{"formula": "ordered Sn0.25Si0.25Ge0.5", "sg": "Pmm2", "case": "-0.8% uniaxial strain along [100]", "xc": "r2SCAN", "distance from Si to its farthest first-shell neighbor [Å]": 2.576, "average strain perpendicular to the loading direction [%]": 0.149}
{"formula": "ordered Ge6.5Si0.5C", "sg": "Cm", "case": "-1% uniaxial strain along [001]", "xc": "r2SCAN", "distance from Si to its farthest first-shell neighbor [Å]": 2.414, "average strain perpendicular to the loading direction [%]": 0.193}